DFT results

1. MgCu4Bi in F-43m, no. 216, Mn atom occupying a Cu lattice site (Mn_Cu), 1 in every 16 substituted: PBEsol (remark: doubtful) DOS within ~0.4 eV of E_F 0.369 states/eV per atom
2. Ru2NiCuAl2 in P4mm, no. 99, pressure: 5 GPa: SCAN DOS within ~0.4 eV of E_F 0.795 states/eV per atom
3. TaFeAs in Pnma, Sc substituting for Ta, 1 in 8: r2SCAN+SOC DOS within ~0.4 eV of E_F 0.538 states/eV per atom
4. MgLa2Ge2 in P4/mbm, no. 127, neutral vacant Mg site (Va_Mg), calculated in a cell of 30 atoms: LDA DOS within ~0.4 eV of E_F 0.496 states/eV per atom